Calculated properties

Compound; Method; Remark; E_c − E_F at the interface [eV]; E_F − E_v at the interface [eV]
LaGe/N-terminated diamond(110) interface; r2SCAN with HSE06 band edges; this method failed its lab check; 2.75; 2.54